{"formula": "Zn2SSe", "sg": "Cm", "xc": "PET-OMat-S (machine-learned potential)", "unit cell volume [Å³]": 349.7, "number of formula units Z": 4}